Calculated properties

cubic MnCo2Ti (Fm-3m, No. 225) by vdW-DF-cx → volume of the unit cell 191.6 Å³, number of formula units Z 4
monoclinic Mo2Ti3WC6 (C2/m, No. 12) by PET-OMat-S (machine-learned potential) → cell volume 246.8 Å³, number of atoms in the cell 24
monoclinic copper germanium sulfide (Cc, No. 9) by r²SCAN → cell volume 438.7 Å³, number of atoms in the cell 24
C36H30N4 (P-1) by PET-MAD-S 1.6+D3(BJ) (machine-learned potential) (remark: doubtful: the cell isn't fully relaxed) → unit cell volume 690.7 Å³, number of formula units Z 1
IrRu3 (Pm-3m) by r²SCAN+rVV10 → conventional cell volume (Z = 1) 54.35 Å³, volume per atom 13.59 Å³
rhombohedral WZnCa2O6 (R3, No. 146) by r²SCAN → cell volume (hexagonal axes) 358.4 Å³, number of formula units Z 3, volume per atom 11.95 Å³
trigonal Mg4GeHfO8 (P3m1, No. 156) by SevenNet-0 (machine-learned potential) → unit-cell volume 168.0 Å³, number of atoms in the cell 14
tetragonal In11Ti5 (P4mm, No. 99) by r²SCAN → cell volume V (Z = 1) 328.1 Å³